Calculated properties

Task: estimate the HSE06+D3(BJ) result for ZrSn3Te8 (R-3m).
Answer: unit cell volume (hexagonal axes, 36 atoms) 1068 Å³

Task: estimate the r²SCAN+rVV10 result for Zn3Ge2Te5 (R3m).
Answer: unit cell volume (hexagonal axes) 837.3 Å³ and number of formula units Z 3

Q: What does r2SCAN give for Al3Ga2YLa2O12 (I41/acd)?
A: The unit cell volume is 1890 Å³ and the number of atoms in the cell is 160.

Task: estimate the r2SCAN result for Sr2GaTaO6 (I4/m).
Answer: unit cell volume (20 atoms) 245.2 Å³ and volume per atom 12.26 Å³

Q: What does r2SCAN give for Pt3W (P4/mmm)?
A: The unit cell volume is 61.41 Å³ and the number of atoms in the cell is 4.

Q: What does MACE-MPA-0 (machine-learned potential) give for L10 NiPt (P4/mmm)?
A: The unit cell volume (2 atoms) is 26.79 Å³ and the volume per atom is 13.39 Å³.

Task: estimate the r²SCAN+rVV10+SOC result for Pb2AgYS4 (P2/m).
Answer: unit cell volume (8 atoms) 188.3 Å³

Q: What does LAK give for Rh2Si (Pnma)?
A: The unit cell volume is 164.4 Å³ and the number of formula units Z is 4.

Task: estimate the MACE-MPA-0 (machine-learned potential) result for ordered In0.5Ga0.5P0.25Sb0.75 (R3m).
Answer: unit cell volume (hexagonal axes, 24 atoms) 730.5 Å³

Q: What does r²SCAN+rVV10 give for PdRu2La6Br3 (C2/m)?
A: The unit cell volume (24 atoms) is 703.7 Å³.

Task: estimate the r2SCAN result for RaAs2O6 (P-31m).
Answer: unit cell volume (Z = 1) 126.7 Å³

Q: What does PBE give for NiNd3Ge2 (Pnma)?
A: The unit cell volume (24 atoms) is 592.6 Å³.

Task: estimate the PBEsol result for LiBO2 (P21/c).
Answer: unit cell volume 148.1 Å³ and number of formula units Z 4

Task: estimate the r²SCAN+rVV10 result for Bi4Te5 (C2/m).
Answer: unit cell volume 2165 Å³ and number of formula units Z 6

Q: What does r2SCAN give for In4SbAs3 (P-43m)?
A: The unit cell volume is 241.0 Å³ and the number of formula units Z is 1.

Q: What does PBEsol give for Cd8Mg2S6TeSe3 (Pm)?
A: The unit cell volume is 522.5 Å³ and the number of formula units Z is 1.

Task: estimate the LDA result for Zn3PbSe3Te (P3m1).
Answer: unit cell volume 203.7 Å³ and number of formula units Z 1

Q: What does r2SCAN give for zircon VDyO4?
A: The unit cell volume (Z = 4) is 319.8 Å³.

Q: What does PET-OMat-S (machine-learned potential) give for O3-NaCrO2 (R-3m)?
A: The unit cell volume (hexagonal axes) is 129.0 Å³ and the number of atoms in the cell is 12.

Task: estimate the r2SCAN result for TlCs4F5 (I4).
Answer: unit cell volume (Z = 2) 520.6 Å³

Task: estimate the r²SCAN+D4+SOC result for B3GaP4 (P3m1).
Answer: unit cell volume 107.5 Å³ and number of atoms in the cell 8

Q: What does PBEsol give for Ir2TiTa (P4/mmm)?
A: The unit cell volume is 60.37 Å³, the number of atoms in the cell is 4 and the volume per atom is 15.09 Å³.

Q: What does PBEsol give for SnAlBa (P-6m2)?
A: The unit cell volume is 93.62 Å³, the number of formula units Z is 1 and the volume per atom is 31.21 Å³.

Task: estimate the PBEsol result for CoCu (C2/m).
Answer: unit cell volume (8 atoms) 86.88 Å³ and volume per atom 10.86 Å³

Task: estimate the PBEsol result for CsCl-type MgLa.
Answer: unit cell volume (Z = 1) 59.71 Å³ and volume per atom 29.86 Å³

Q: What does r²SCAN+rVV10 give for InTb3Sb4 (Pm-3m)?
A: The unit cell volume is 238.1 Å³ and the number of formula units Z is 1.

Q: What does PBEsol give for GaY3O (Pm-3m)?
A: The unit cell volume is 100.1 Å³ and the number of atoms in the cell is 5.

Q: What does r2SCAN give for Zr28Ti8TlIn7Pb6C20Bi6Te (Cm)?
A: The unit cell volume is 2917 Å³, the number of formula units Z is 2 and the volume per atom is 18.94 Å³.

Q: What does PBEsol give for PdW4 (Fmmm)?
A: The unit cell volume (20 atoms) is 308.4 Å³.

Task: estimate the r²SCAN+D3 result for orthorhombic I (Cmce).
Answer: unit cell volume (8 atoms) 333.2 Å³

Q: What does r2SCAN give for K2TlZn2F7 (I4/mmm)?
A: The unit cell volume is 355.0 Å³, the number of formula units Z is 2 and the volume per atom is 14.79 Å³.

Q: What does r²SCAN+rVV10 give for KI2O5F (Cm)?
A: The unit cell volume (18 atoms) is 332.1 Å³.